Within r2SCAN+rVV10, a neutral missing Si atom (v_Si) in orthorhombic SiAs2 (Wyckoff site 4h, x = 0.19, y = 0.76, z = 0.5, silicon-rich growth) (remark: ends as As on Si's site beside a vacancy of As) is found to have a total magnetic moment change ΔM of 0.0 μB. Within DFT-PBEsol, the (010) surface of Fe-Ni compound FeNi5 (space group Cmmm, #65) (15.6 Å thick film) is found to have a surface energy σ of 2.6 J/m^2. A neutral missing O atom (v_O) (next to 3 In and 1 Zn) in ordered Cd0.5Zn0.5In2O4 (space group C2/m, #12) (periodic cell with 28 atoms) was studied in PBEsol+D3(BJ), where its theoretical largest energy gap near the Fermi level equals 0.260 eV and its theoretical energy separation between the highest filled and lowest empty states equals 0.260 eV. the Y-Ag-Ga compound YAg2Ga2 (space group P4/nmm, #129) was studied in DFT-r2SCAN, where its real part ε_1 of the complex permittivity for 633 nm light equals -8.2 and its imaginary permittivity ε″ at 633 nm equals 13.